{"compound": "LiBeSb", "space_group": "P63mc", "system": "(0001) surface", "method": "r2SCAN meta-GGA", "surface energy [J/m²]": 0.52}
{"compound": "AuInBi", "space_group": "P63mc, no. 186", "system": "(11-20) surface plane, film 9.0 angstroms in thickness", "method": "rMS-RPBEl", "remark": "doubtful: it includes the strain energy of another functional's geometry", "surface energy [J/m²]": 0.29}
{"compound": "AgAuAl2O4", "space_group": "P-6m2", "system": "(11-20) surface, 4.3 Å film", "method": "r2SCAN meta-GGA", "surface energy [J/m²]": 1.51}
{"compound": "TaMn", "space_group": "Pm-3m, no. 221", "system": "(110) surface plane, without spin polarization", "method": "r2SCAN meta-GGA", "surface energy [J/m²]": 3.32}
{"compound": "Zr3SiO8", "space_group": "I-42m, no. 121", "system": "(001) surface plane", "method": "r2SCAN meta-GGA", "surface energy [J/m²]": 1.39}
{"compound": "ZrPtGa", "space_group": "P-62c, no. 190", "system": "(10-12) surface plane", "method": "r2SCAN meta-GGA", "surface energy [J/m²]": 1.76}
{"compound": "CrCo2", "space_group": "Cmcm, no. 63", "system": "(001) surface plane, film 9.8 angstroms in thickness", "method": "DFT (PBEsol)", "remark": "doubtful", "surface energy [J/m²]": 3.12}
{"compound": "ZnGaAlGeN4", "space_group": "I-4, no. 82", "system": "(102) surface plane", "method": "r2SCAN meta-GGA", "surface energy [J/m²]": 2.18}
{"compound": "WPt3", "space_group": "Cm", "system": "(20-1) surface", "method": "r2SCAN meta-GGA", "surface energy [J/m²]": 2.53}
{"compound": "KGaTe2", "space_group": "I-42d, no. 122", "system": "(102) surface plane", "method": "r2SCAN+rVV10", "surface energy [J/m²]": 0.36}
{"compound": "CaScCu2Ge2", "space_group": "P-3m1, no. 164", "system": "(11-20) surface plane, film 8.4 angstroms in thickness", "method": "MACE-MPA-0 (machine-learned potential)", "surface energy [J/m²]": 1.11}
{"compound": "SrMgAl4", "space_group": "P6/mmm", "system": "(10-10) surface, 16.1 Å film", "method": "DFT-LDA", "remark": "doubtful: it includes the strain energy of another functional's geometry", "surface energy [J/m²]": 1.14}